Calculated properties

We ran RPBE on a (130) slab of NiCoSi [Pmc21, orthorhombic] and found that its adsorption energy of O by RPBE is -0.24 eV, its adsorption energy of C by RPBE is 1.82 eV and its adsorption energy of C less that of O by RPBE is 2.06 eV.

When Pd6MgAs2 [C2/m, monoclinic] is calculated with r2SCAN meta-GGA, the absorption of a small sphere in water (400 to 700 nm) is 21 μm²/μm³ and the absorption of a small sphere in water (700 to 1350 nm) is 5.5 μm²/μm³.

We ran r²SCAN+U on CoHo2BaO5 [Pnma, orthorhombic] and found that its density is 8.23 g/cm³.

When MgDyCsTe3 [Cmcm, orthorhombic] is calculated with r²SCAN+rVV10 shifted to the HSE06 gap, the refractive index at 589 nm (along a) is 2.76, the refractive index at 589 nm (along b) is 2.51 and the refractive index at 589 nm (along c) is 2.68.

We ran r2SCAN meta-GGA on ZnIrNi14 [Amm2, orthorhombic] and found that its magnetisation is 0.67 T and its spin polarisation at Fermi level is -68 %.

We ran r²SCAN+rVV10 with HSE06 band edges on a nitrogen substitutional on sulfur (NS) in CdHgS2 [Pna21, orthorhombic] (4a (0.08, 0.62, 0.63)) and found that its transition level above valence band (+3/+2) is 0.36 eV and its transition level below conduction band (+3/+2) is 0.97 eV.

When SrHfB2O6 [R-3, rhombohedral] is calculated with r2SCAN meta-GGA, the r2SCAN gap without the coupling is 5.87 eV.

When W2Ni2TiHf [Imm2, orthorhombic] is calculated with r2SCAN meta-GGA, the density is 12.83 g/cm³, the mean distance to the nearest neighbour is 2.612 Å, the lattice constant a is 4.991 Å, the lattice constant b is 4.998 Å, the lattice constant c is 7.382 Å and the mean distance from Ni to its 6 nearest neighbours is 2.535 Å.